DFT results

We ran r²SCAN on K2Ga4O7 (space group P-31m) and found that its unit cell volume is 154.6 Å³ and its number of atoms in the cell is 13.
When tin(II) tetrachloroaluminate (Al2SnCl8) (space group C2/c, monoclinic) is calculated with r2SCAN+rVV10, the unit cell volume (44 atoms) is 1217 Å³ and the volume per atom is 27.67 Å³.
We ran GGA-PBEsol on La2MnNi3Sn4 (space group P-4m2, tetragonal) (remark: not the ground state) and found that its volume of the conventional unit cell is 202.7 Å³, its number of atoms in the cell is 10 and its volume per atom is 20.27 Å³.
We ran SCAN on matlockite (ClFPb) (space group P4/nmm, tetragonal) and found that its cell volume (6 atoms) is 121.2 Å³.
We ran DFT-LDA on alpha-CO (space group P213) and found that its conventional cell volume (Z = 4) is 136.2 Å³ and its volume per atom is 17.03 Å³.
We ran r2SCAN+rVV10 on Cl4LiTl (space group I-4, tetragonal) and found that its unit cell volume is 318.1 Å³ and its number of formula units Z is 2.
When BiCSnY4 (space group Cmcm, orthorhombic) is calculated with r²SCAN, the cell volume (Z = 4) is 738.9 Å³.
We ran GGA-PBEsol on SrYZn2Ga2 (space group P-3m1) and found that its volume of the unit cell (6 atoms) is 130.3 Å³.
When Pt2AgCu3 (space group P4/mmm) is calculated with vdW-DF3-opt1, the cell volume (Z = 1) is 81.59 Å³ and the volume per atom is 13.60 Å³.
We ran r²SCAN on CoCsF4Li (space group P4/mmm, tetragonal) and found that its volume of the unit cell (7 atoms) is 112.3 Å³ and its volume per atom is 16.04 Å³.
When BaF8Mo (space group P422, tetragonal) is calculated with r2SCAN+rVV10, the unit-cell volume (Z = 1) is 136.0 Å³.
We ran r2SCAN+U on Co2O8V3 (space group R-3, rhombohedral) and found that its volume of the unit cell (hexagonal axes, 39 atoms) is 425.5 Å³ and its volume per atom is 10.91 Å³.